Computed values

According to r2SCAN+U, FeLi$_2$Mg$_2$MnO$_{16}$P$_4$ (P1, triclinic) has a ΔE$_f$ of -2.58 eV per atom.

According to DFT (r2SCAN), InNi$_6$Sc$_{12}$ (Im-3, cubic) has an abs(C$_Q$) for Ni of 27.7 MHz, a maximum nickel nuclear quadrupole resonance (NQR) frequency of 15.1 MHz and a zz component of the In electric-field-gradient tensor in its principal axis system of 0.00 ×10²¹ V/m².

According to DFT (PBEsol), ordered Ti$_3$In$_{0.5}$Ga$_{0.5}$ (P-6m2, hexagonal) has a bulk modulus B of 123 GPa.

According to DFT (r2SCAN), Pt4S (P-421c) has a V/N of 15.3 Å³/atom.

At the DFT (r2SCAN) level, BBeBiO$_6$Si (Pca2$_1$, orthorhombic) shows a theoretical bandgap energy of 3.69 eV.

According to HSE06+SOC, holes in N$_2$NaNb (R-3m, rhombohedral) has a thermopower at 600 K for a doping level of 1e+18 cm⁻³ of 625 μV K⁻¹, a thermopower at 600 K for a doping level of 1e+19 cm⁻³ of 428 μV K⁻¹, a thermopower at 600 K for a doping level of 1e+20 cm⁻³ of 241 μV K⁻¹ and a thermopower at 600 K for a doping level of 1e+21 cm⁻³ of 110 μV K⁻¹.

At the DFT (r2SCAN) level, a beryllium–vacancy defect pair (Be$_\text{Ga}$–V$_\text{Ga}$) in β-Ga$_2$O$_3$ (remark: Be_Ga–v_Ga(0) can rearrange into a lower defect; Be_Ga–v_Ga can rearrange into a lower defect) shows a metastable trap level E$_t$ − E$_v$ (0/−1) of 0.53 eV.

At the r2SCAN+rVV10 level, BaCu$_2$Se$_4$Sn (Ama2, orthorhombic) (calculated at 300 K) shows a κ$_{ph}$ ∥ a of 1.3 W/m-K, a κ$_L$,b of 1.1 W/m-K and a lattice thermal conductivity κ$_l$ in the c direction of 1.5 W/m-K.